Calculated properties

| compound | symmetry | case | experimental value | theory | remark | result |
|---|---|---|---|---|---|---|
| Bi2WO6 | C2 | - | - | r2SCAN meta-GGA | - | magnetic moment 0.00 Bohr magnetons per atom |
| Mg3PdO2(BO3)2 | C2/m | - | - | r2SCAN meta-GGA | - | ω_max 1535 cm-1; highest LO phonon frequency at Γ 1483 cm-1; phonon band center 513 cm-1; Debye temp. (from avg. phonon frequency) 984 K; largest phonon band gap 173 cm-1; ZPVE 95.4 meV/atom |
| WO3 | P4/nmm | - | - | vdW-DF3-opt2 | doubtful | harmonic average of the effective mass of holes over crystal directions 1.683 mₑ |
| IrO2 (110)/SrO (100) | - | - | - | r2SCAN+rVV10 | - | closest atomic contact across the interface 1.94 Å; interface dipole potential 2.79 eV |
| non-crystalline Fe65Co24B11 | - | - | - | r2SCAN meta-GGA | a learned potential made the glass; this method failed its lab check | κ_L(300 K) 0.95 W m-1 K-1 |
| 3R-CuRhO2 | - | missing oxygen atom | - | DD-RSH-CAM | - | E(+/0) - E_VBM 1.09 eV; E_CBM - E(+/0) 1.50 eV; E(0/-) - E_VBM 1.98 eV; E_CBM - E(0/-) 0.61 eV |
| CrAsSe3 | Pnma | - | - | r2SCAN+rVV10 | - | hole effective mass along [100] 0.94 mₑ; hole effective mass along the b axis 1.0 mₑ; hole effective mass along [001] 1.5 mₑ |
| MgPd5Se | P4/mmm | - | - | r2SCAN meta-GGA | - | Pd 4d partial density of states at the Fermi level per eV per Pd atom 0.29; Se 4p partial density of states at the Fermi level per eV per Se atom 0.51 |
| Y5Co2Te2 | Cmcm | - | - | r2SCAN+rVV10 | - | bulk elastic modulus 66 GPa |
| HoReB4 | Pbam | - | - | r2SCAN meta-GGA | 4f levels left out | theoretical band gap including spin-orbit coupling 0.00 eV |
| Ag2CuAsSe4 | I-4 | missing selenium atom, in the growth that favours it most | - | r2SCAN+rVV10 with HSE06 band edges | further charges may be stable | defect formation energy at mid-gap 0.86 eV |
| CaMgIn3 | I-4m2 | - | - | r2SCAN meta-GGA | - | DOS at E_F 0.22 per eV per atom |
| tetragonal MoO2 (101)/CuAl2 (110) | - | - | - | r2SCAN+rVV10 | - | separation work 2.33 J/m^2; closest atomic contact across the interface 1.79 Å |
| WO2F2 | Pmc2_1 | electrons | - | HSE06 + SOC | - | S (300 K, doping 1e+18 cm⁻³) -549 μV K⁻¹; S (300 K, doping 1e+19 cm⁻³) -350 μV K⁻¹; S (300 K, doping 1e+20 cm⁻³) -155 μV K⁻¹; S (300 K, doping 1e+21 cm⁻³) -23 μV K⁻¹ |
| Ca2ThSi8O20 | I422 | interstitial H, in the growth that favours it most | - | r2SCAN with HSE06 band edges | - | E_f(q = +1, E_F = E_VBM) -2.18 eV; E_f(q = 0, E_F = E_VBM) 2.95 eV; E_f(q = -1, E_F = E_VBM) 6.94 eV |
| WSb2S | C2/m | - | - | r2SCAN meta-GGA | - | ρλ figure of merit along the worst transport axis 506 ×10⁻¹⁶ Ω m² |
| AgCu3O2 | R-3m | silver antisite on the copper site, in the growth that favours it most | - | r2SCAN with HSE06 band edges | - | E_f(q = 0, E_F = E_VBM) 0.61 eV; E_f(q = -1, E_F = E_VBM) 2.89 eV; E_f(q = -2, E_F = E_VBM) 5.44 eV |
| Ca4HgBr8 | C2/m | - | - | r2SCAN+rVV10 | - | shortest Ca–Br distance 2.87 Å; shortest Hg–Br distance 3.83 Å |
| HgGe2I4 | R-3m | - | - | r2SCAN+rVV10 | - | average Bader charge of Hg -0.01 e; average Bader charge of Ge 0.74 e; average Bader charge of I -0.37 e |
| PtZn contact on AlP (001) | - | - | - | r2SCAN with HSE06 band edges | this method failed its lab check | Schottky barrier height for electrons 0.65 eV; Schottky barrier height for holes 1.61 eV |
| Sn3VS7Te | P3m1 | - | - | DFT-LDA | - | magnetic moment 0.10 Bohr magnetons per atom |
| Cr (110)/Al-terminated 211 MAX-structured Ti2AlC (0001) stack | - | - | - | r2SCAN+rVV10 | - | interlayer distance at the interface 2.15 Å |
| MnAu8Ga2 | C2/m | - | - | r2SCAN meta-GGA | - | volume 17.2 Å3/atom |
| Rb2NaCrF6 | Fm-3m | - | - | r2SCAN+U | - | principal component of the electric field gradient at the rubidium site 0.00 ×10²¹ V/m²; principal component of the electric field gradient at the sodium site 0.00 ×10²¹ V/m²; principal component of the electric field gradient at the chromium site 0.00 ×10²¹ V/m²; principal component of the electric field gradient at the fluorine site 7.93 ×10²¹ V/m²; η of the EFG at F 0.00 |
| La4Si2O7S3 | I41/amd | O vacancy, site 16h at 0 0.03 0.17 | - | r2SCAN with HSE06 band edges | further charges may be stable | ZPL (e⁻ capture at q = +1) 2.19 eV |
| Ti3AlC2 (0001)/InSb (110), lattice match 3 | - | - | - | r2SCAN+rVV10 | this method failed a lab check: work of separation | separation work 2.49 J/m^2 |
| PbGeO3 | R-3 | - | - | r2SCAN meta-GGA | - | electron eff. mass (ab plane) 0.68 mₑ; electron effective mass along c 0.52 mₑ |
| Mn3SnCl8 | R-3m | - | - | r2SCAN+U+rVV10 | - | enthalpy of formation -1.47 eV atom⁻¹ |
| wurtzite BeO | - | +1.8% shear strain between [0001] and [1-100] | unstrained BeO (P63mc): thermal conductivity 272 W/(m K) (ceramic, 300 K, 2% porosity), thermal conductivity 240 W/(m K) (298 K); unstrained BeO (bromellite, P63mc): thermal conductivity 370 W/(m K) (in the basal plane) | r2SCAN meta-GGA | - | lowest zone-center optical phonon frequency (negative if imaginary) 338.0 cm-1; isotropic average of the lattice thermal conductivity tensor at room temperature 347.6 W m-1 K-1; κ_ph(300 K) perpendicular to the c axis 350.9 W m-1 K-1; κ_ph ∥ c at room temperature 341.2 W m-1 K-1; directionally averaged lattice thermal conductivity at room temperature without isotope scattering 355.6 W m-1 K-1 |
| Sr2CuAu6Si | R-3m | - | - | r2SCAN meta-GGA | - | bare conduction-electron plasma energy E_p 4.92 eV; smallest principal value of unscreened ħω_p 3.77 eV; lowest plasmon energy ħω_pl 9.60 eV; plasmonic quality factor −ε_1/ε_2 at 633 nm 0.60; absorptance averaged over the solar spectrum in the opaque limit 38 %; luminous transmittance of a 10 nm thick film 36 % |
| LiSiBO4 | I-4 | - | - | r2SCAN meta-GGA | - | ordinary index of refraction n_o (E ⊥ c) 1.612; index of refraction for c-polarized light 1.622 |
| Ca2BiScO6 | P21/c | neutral Ca vacancy, Ca-rich | - | r2SCAN meta-GGA | - | change in net magnetisation 0.0 μB |